Task: estimate the DD-RSH-CAM result for interstitial H in RhTe6I3 (R-3c) (remark: further charges may be stable).
Answer: ε(+1/-1) − Ev 1.09 eV and Ec − ε(+1/-1) 0.37 eV

Q: What does HSE06 give for a carbon-on-bismuth substitution (CBi) in half-Heusler DyPdBi (remark: 4f levels left out)?
A: The ε(0/-1) − Ev is 0.00 eV and the Ec − ε(0/-1) is 0.24 eV.

Task: estimate the HSE06 result for a sulfur-on-nitrogen substitution (SN) in tetragonal ZnCN2 (I-42d) (remark: further charges may be stable).
Answer: ε(+1/-1) − Ev 2.90 eV and Ec − ε(+1/-1) 2.02 eV

Task: estimate the r²SCAN+rVV10 with HSE06 band edges result for a potassium vacancy defect (VK) in rhombohedral KLaTe2 (R-3m) (remark: further charges may be stable).
Answer: ε(0/-1) − Ev 0.15 eV and Ec − ε(0/-1) 2.06 eV

Task: estimate the r²SCAN+rVV10 with HSE06 band edges result for an iron-on-antimony substitution (FeSb) in tetragonal Ba2GeSb4S10 (P42/mbc) (8h position, fractional coordinates 0.04, 0.84, 0).
Answer: ε(+1/0) − Ev 0.02 eV, Ec − ε(+1/0) 1.84 eV, ε(0/-1) − Ev 1.03 eV, Ec − ε(0/-1) 0.82 eV, ε(-1/-3) − Ev 1.50 eV and Ec − ε(-1/-3) 0.36 eV

Task: estimate the r²SCAN+rVV10 with HSE06 band edges result for Sn on Sb's site in Rb2Sb2Se3S (P1) (site 1a at 0.73 0.26 0.47).
Answer: ε(0/-1) − Ev 1.04 eV and Ec − ε(0/-1) 1.10 eV

Q: What does DD-RSH-CAM give for a silicon-on-boron substitution (SiB) in monoclinic Sr3B2S6 (C2/c)?
A: The ε(+1/0) − Ev is 2.39 eV, the Ec − ε(+1/0) is 1.84 eV, the ε(0/-1) − Ev is 2.79 eV and the Ec − ε(0/-1) is 1.43 eV.

Task: estimate the HSE06 result for a nitrogen-on-sulfur substitution (NS) in monoclinic GeSeS (P21/c).
Answer: ε(+1/0) − Ev 0.52 eV, Ec − ε(+1/0) 2.10 eV, ε(0/-1) − Ev 0.97 eV and Ec − ε(0/-1) 1.64 eV

Task: estimate the DD-RSH-CAM result for a strontium-on-silver substitution (SrAg) in 3R-AgRhO2 (remark: further charges may be stable).
Answer: ε(+1/0) − Ev 2.38 eV and Ec − ε(+1/0) 0.04 eV

Q: What does r²SCAN with HSE06 band edges give for a hydrogen interstitial (H_{i}) in orthorhombic Sm(SeO3)Cl (Pnma) (remark: 4f levels left out)?
A: The ε(+1/0) − Ev is 3.51 eV, the Ec − ε(+1/0) is 2.53 eV, the ε(0/-1) − Ev is 3.80 eV and the Ec − ε(0/-1) is 2.24 eV.

Task: estimate the r²SCAN+rVV10 with HSE06 band edges result for interstitial Sb in CsSbH2Cl8 (P-1) (remark: further charges may be stable).
Answer: ε(0/-1) − Ev 2.60 eV and Ec − ε(0/-1) 0.79 eV

Q: What does HSE06 give for a hydrogen interstitial (H_{i}) in tetragonal KCdSb (P4/nmm)?
A: The ε(+1/0) − Ev is 0.36 eV and the Ec − ε(+1/0) is 0.01 eV.

Task: estimate the r²SCAN with HSE06 band edges result for a lithium-on-magnesium substitution (LiMg) in orthorhombic Mg3(BO3)2 (Pnnm) (at (0, 0, 0), Wyckoff 2a) (remark: further charges may be stable).
Answer: ε(0/-1) − Ev 2.00 eV and Ec − ε(0/-1) 5.27 eV

Task: estimate the DD-RSH-CAM result for a silicon-on-gallium substitution (SiGa) in monoclinic InGa3N4 (Cm) (at (0.5, 0, 0.5), Wyckoff 2a) (remark: further charges may be stable).
Answer: ε(+1/0) − Ev 2.43 eV and Ec − ε(+1/0) 0.02 eV

Q: What does r²SCAN with HSE06 band edges give for a carbon-on-arsenic substitution (CAs) in cubic InAl3As4 (P-43m)?
A: The ε(0/-1) − Ev is 0.09 eV and the Ec − ε(0/-1) is 2.09 eV.

Q: What does r²SCAN with HSE06 band edges give for a scandium vacancy defect (VSc) in tetragonal BaPr2Sc2O7 (P42/mnm) (remark: 4f levels left out)?
A: The ε(+3/+2) − Ev is 0.09 eV, the Ec − ε(+3/+2) is 5.08 eV, the ε(+2/+1) − Ev is 0.83 eV, the Ec − ε(+2/+1) is 4.35 eV, the ε(+1/-2) − Ev is 1.30 eV and the Ec − ε(+1/-2) is 3.88 eV.

Q: What does r2SCAN give for a hydrogen interstitial neighboring a chlorine-on-oxygen substitution (H_{i}–Cl_{O}) in corundum (Al2O3) (remark: at or just beyond a band edge in HSE06)?
A: The ε(0/-2) − Ev is 7.52 eV.

Q: What does HSE06 give for Pr on Cd's site in CdInSbTe (R3m) (remark: 4f levels left out)?
A: The ε(+1/0) − Ev is 0.81 eV and the Ec − ε(+1/0) is 0.00 eV.

Task: estimate the r²SCAN+rVV10 with HSE06 band edges result for an iodine-on-tellurium substitution (ITe) in orthorhombic BaSc2Te4 (Pnma) (4c position, (x, y, z) = (0.3, 0.25, 0.85)).
Answer: ε(+1/0) − Ev 1.02 eV and Ec − ε(+1/0) 0.02 eV

Q: What does HSE06 give for a silver self-interstitial (Ag_{i}) in monoclinic La3AgO6 (P2/m) (remark: further charges may be stable)?
A: The ε(+3/+2) − Ev is 0.60 eV, the Ec − ε(+3/+2) is 1.87 eV, the ε(+2/+1) − Ev is 1.07 eV, the Ec − ε(+2/+1) is 1.40 eV, the ε(+1/-1) − Ev is 1.52 eV and the Ec − ε(+1/-1) is 0.95 eV.

Q: What does r²SCAN with HSE06 band edges give for a gallium vacancy defect (VGa) in tetragonal Ga3AlP4 (I-42m) (4d site at (0, 0.5, 0.25))?
A: The ε(+3/+1) − Ev is 0.47 eV, the Ec − ε(+3/+1) is 1.82 eV, the ε(+1/-2) − Ev is 1.00 eV, the Ec − ε(+1/-2) is 1.29 eV, the ε(-2/-3) − Ev is 1.55 eV and the Ec − ε(-2/-3) is 0.74 eV.

Task: estimate the r²SCAN+rVV10 with HSE06 band edges result for Se vacancy in Sn3TeSe8 (R-3m) (site 18h at 0.16 0.84 0.08) (remark: further charges may be stable).
Answer: ε(+2/+1) − Ev 0.26 eV, Ec − ε(+2/+1) 0.05 eV, ε(+1/0) − Ev 0.29 eV and Ec − ε(+1/0) 0.01 eV

Task: estimate the HSE06 result for a hydrogen interstitial neighboring a hydrogen interstitial (H_{i}–H_{i}) in c-BN.
Answer: ε(+2/0) − Ev 1.94 eV and Ec − ε(+2/0) 3.85 eV

Q: What does PBE0 give for an oxygen self-interstitial neighboring a titanium-on-hafnium substitution (O_{i}–Ti_{Hf}) in monoclinic HfO2 (P21/c)?
A: The ε(+2/+1) − Ev is 1.40 eV, the ε(+1/0) − Ev is 1.57 eV, the ε(0/-2) − Ev is 2.75 eV, the ε(-2/-3) − Ev is 4.46 eV and the ε(-3/-4) − Ev is 5.95 eV.

Q: What does HSE06 give for a chromium-on-zinc substitution (CrZn) in wolframite-type ZnWO4?
A: The ε(0/-1) − Ev is 4.33 eV and the Ec − ε(0/-1) is 0.05 eV.

Q: What does r²SCAN with HSE06 band edges give for an aluminum-on-silicon substitution (AlSi) in monoclinic Ag2SiSe3 (P21/c)?
A: The ε(0/-1) − Ev is 0.13 eV and the Ec − ε(0/-1) is 1.55 eV.

Task: estimate the DD-RSH-CAM result for titanium on the strontium site (TiSr) in monoclinic Sr5Ti2N6 (C2/c) (8f lattice site located at 0.16, 0.38, 0.72) (remark: further charges may be stable).
Answer: ε(+2/+1) − Ev 2.17 eV, Ec − ε(+2/+1) 0.91 eV and ε(+1/0) − Ev 2.77 eV

Task: estimate the r²SCAN+rVV10 with HSE06 band edges result for a gallium vacancy defect (VGa) in beta-GaS.
Answer: ε(-1/-3) − Ev 2.15 eV and Ec − ε(-1/-3) 0.25 eV

Task: estimate the DD-RSH-CAM result for a nitrogen-on-sulfur substitution (NS) in tetragonal CuZn2AlS4 (I-42m) (remark: further charges may be stable).
Answer: ε(0/-1) − Ev 2.04 eV and Ec − ε(0/-1) 1.89 eV

Task: estimate the r2SCAN result for a hafnium-on-silicon substitution neighboring a hafnium-on-silicon substitution (HfSi–HfSi) in beta-Si3N4 (P63/m).
Answer: ε(0/-1) − Ev 3.52 eV and ε(-1/-2) − Ev 4.25 eV

Task: estimate the r²SCAN with HSE06 band edges result for hafnium on the strontium site (HfSr) in orthorhombic SrHfO3 (Pnma).
Answer: ε(+2/+1) − Ev 5.14 eV, ε(-1/-2) − Ev 5.61 eV and Ec − ε(-1/-2) 0.25 eV

Task: estimate the HSE06 result for interstitial H in La3CuSiS7 (P63).
Answer: ε(+1/-1) − Ev 1.54 eV and Ec − ε(+1/-1) 1.13 eV